Simulation summary

1. tetragonal NaLiTa<sub>2</sub>O<sub>6</sub> (P4/mmm, no. 123): DFT (r2SCAN) cell volume (10 atoms) 122.5 Å³
2. monoclinic Sc<sub>4</sub>SiSb (P2<sub>1</sub>/m, no. 11): DFT (r2SCAN) volume of the conventional unit cell 260.6 Å³, number of atoms in the cell 12
3. tetragonal Hf<sub>2</sub>TiAl (P4/mmm, no. 123): rev-vdW-DF2 unit cell volume (Z = 1) 74.98 Å³
4. La4FeRu3Si4 (I-42m): SevenNet-l3i5 (machine-learned potential) conventional cell volume 509.4 Å³, number of atoms in the cell 24